At the r2SCAN level, Ag2InGaS4(1 0 1) (space group I-4, tetragonal) (top layer S, then In, from the bulk band edges) shows an E_vac − E_VBM of 6.02 eV.
According to r2SCAN, Cu2GaAlSe4(1 0 1) (space group I-4, tetragonal) (top layer Cu, then Se, Cu, Se and Al, from the bulk band edges) has an E_vac − E_VBM of 5.11 eV.
According to r2SCAN, MgCdZn4O6(1 0 0) (space group C2/m, monoclinic) (t_film = 19.5 Å) has an E_vac − E_VBM of 5.57 eV.
At the r2SCAN level, LiGaSi2O6(1 0 0) (space group C2/c, monoclinic) (top layer O, then LiGa, from the bulk band edges) shows an E_vac − E_VBM of 8.41 eV.
At the HSE06 level, YGaO3(1 1 0) (space group C2/c, monoclinic) (top layer O, then Y, from the bulk band edges) shows an E_vac − E_VBM of 7.40 eV.
At the HSE06 level, the (0 0 1) face of vlodavetsite (Ca2Al(SO4)2ClF2·4H2O) (top layer F, then 4 H, from the bulk band edges) shows an E_vac − E_VBM of 9.42 eV.
According to r2SCAN, CsCl-type SrS(1 1 0) (top layer SrS, then SrS, from the bulk band edges) has an E_vac − E_VBM of 4.11 eV.
According to r²SCAN+rVV10, the (010) surface of TlNi3O6 (space group C2/m) (8.4 Å film) has an E_vac − E_VBM of 5.78 eV.
According to HSE06, YSc3(BO3)4(11-23) (space group R32, rhombohedral) (top layer O, then 3 O, from the bulk band edges) has an E_vac − E_VBM of 7.97 eV.
According to r2SCAN, HoTa3O9(1 0 -2) (space group P21/m, monoclinic) (remark: 4f levels left out) has an E_vac − E_VBM of 7.20 eV.
According to HSE06, RbAlF4(1 0 1) (space group P4/mbm, tetragonal) (top layer half a layer of F, then half a layer of F, RbAl, 2 F, 2 F and RbAl, from the bulk band edges) has an E_vac − E_VBM of 10.18 eV.
According to r2SCAN, EuCuTeF(1 0 2) (space group P4/nmm, tetragonal) (top layer CuF, then Te, from the bulk band edges) has an E_vac − E_VBM of 3.11 eV.
According to r2SCAN, RuSi4P4(1 0 1) (space group P1, triclinic) (top layer half a layer of P, then P and Si, from the bulk band edges) has an E_vac − E_VBM of 5.76 eV.
According to MS-PBEl, the (10-10) surface of CsMgBr3 (space group P63/mmc) (6.5 Å film) has an E_vac − E_VBM of 5.84 eV.
At the HSE06 level, the (100) surface of rock-salt BaSe (space group Fm-3m) (ending in BaSe over BaSe, from the bulk band edges) shows an E_vac − E_VBM of 4.90 eV. In experiments on BaSe (cubic, Fm-3m), the surface ionisation energy is 4.7 eV (298 K, photoelectric threshold).
According to HSE06, Ho2ZnS4(1 0 0) (space group Pnma, orthorhombic) (top layer Ho, then 2 S, from the bulk band edges) (remark: 4f levels left out) has an E_vac − E_VBM of 7.13 eV.
According to HSE06, the (10-11) surface of Ba2SrO3 (space group P-3m1) (ending in half a plane of O over Ba, O and Sr, from the bulk band edges) has an E_vac − E_VBM of 4.22 eV.
According to HISS, Cd2OS(0 1 0) (space group Cm, monoclinic) (t_film = 3.9 Å) has an E_vac − E_VBM of 7.13 eV.
At the r²SCAN+rVV10 level, KLaS2(10-14) (space group R-3m, rhombohedral) shows an E_vac − E_VBM of 4.96 eV.
At the HSE06 level, Ag2HgI4(1 1 0) (space group I-4, tetragonal) (top layer half a layer of AgI2, then I, from the bulk band edges) shows an E_vac − E_VBM of 6.91 eV.
According to HSE06, Cs(NH3)OH(0 1 1) (space group P21/c, monoclinic) (top layer H (out of NH2O), then NHO (out of NH2O) and CsH, from the bulk band edges) has an E_vac − E_VBM of 5.51 eV.
According to HSE06, alpha-LaB3O6(0 1 0) (top layer 2 B, then 2 O, from the bulk band edges) has an E_vac − E_VBM of 8.23 eV.
According to r2SCAN, K2Mn3S4(0 0 1) (space group P2/c, monoclinic) (top layer half a layer of K, then Mn, from the bulk band edges) has an E_vac − E_VBM of 5.03 eV.
According to HSE06, CaTiF6(1 1 0) (space group Fm-3m, cubic) (top layer 2 F, then CaTiF2, from the bulk band edges) has an E_vac − E_VBM of 11.04 eV.
According to r²SCAN+rVV10, C30H28CuN8O6S2(0 1 0) (space group P-1, triclinic) (top layer H (out of H2N), then C, HN (out of H2N), C, C, H, C, C, HO2, C, H, N, C, N, C2H3O, C, C2H2, C, H, H, 2 H and 2 C, from the bulk band edges) has an E_vac − E_VBM of 6.69 eV.
At the r²SCAN+U level, BaYFe2O5(1 0 3) (space group P4/mmm, tetragonal) (top layer 0.5 O (out of YO), then O, Ba and Fe, from the bulk band edges) shows an E_vac − E_VBM of 3.37 eV.
According to r²SCAN+rVV10, chalcopyrite-ordered GaSb0.5As0.5(1 1 0) has an E_vac − E_VBM of 4.93 eV.
At the r2SCAN level, the (1 0 0) face of bowieite (Rh2S3) shows an E_vac − E_VBM of 5.25 eV.
According to r2SCAN, the (10-1) surface of Ca2LaRuO6 (space group Pc) (ending in O over O, O and CaLaRu, from the bulk band edges) has an E_vac − E_VBM of 5.13 eV.
According to HSE06, the (001) surface of Bi3TaO7 (space group C2221) (ending in Bi2O3 over O, from the bulk band edges) has an E_vac − E_VBM of 5.19 eV.
According to r²SCAN+rVV10, the (100) surface of LaAuSe2 (space group Pbcm) (ending in half a plane of Au over Se, from the bulk band edges) has an E_vac − E_VBM of 5.45 eV.
At the r2SCAN level, the (100) surface of SrZrSi2O7 (space group P21/c) (ending in O over O and Si, from the bulk band edges) shows an E_vac − E_VBM of 7.81 eV.